crystal, space group, method, remark, result
Zn2Ga, "Fd-3m, no. 227", r²SCAN, -, cell volume (Z = 8) 384.2 Å³
Hf2SbSe2, "R-3m, no. 166", r2SCAN+rVV10, -, "unit cell volume (hexagonal axes, 15 atoms) 373.9 Å³; volume per atom 24.93 Å³"
InAg, P63/mmc, r2SCAN+rVV10, -, cell volume (4 atoms) 88.96 Å³
TiSe2 (titanium diselenide), "P4_2/mnm, no. 136", GFN1-xTB (tight binding), doubtful: it relaxed to a cell whose proportions differ from the given one's by over 8%, cell volume V 126.6 Å³; number of formula units Z 2; volume per atom 21.10 Å³
MnCuBe4, "F-43m, no. 216", GGA-PBE, -, unit cell volume 222.2 Å³; number of atoms in the cell 24; volume per atom 9.260 Å³
monoclinic Cu2GeS3, Cc, vdW-DF-cx, -, cell volume 436.6 Å³; number of formula units Z 4
ZrSnS2Se2, "Cm, no. 8", GGA-PBEsol, -, volume of the conventional unit cell (24 atoms) 588.4 Å³
TlAl(SO4)2 (aluminum thallium sulfate), "P-3m1, no. 164", r²SCAN, -, unit-cell volume 173.0 Å³; number of formula units Z 1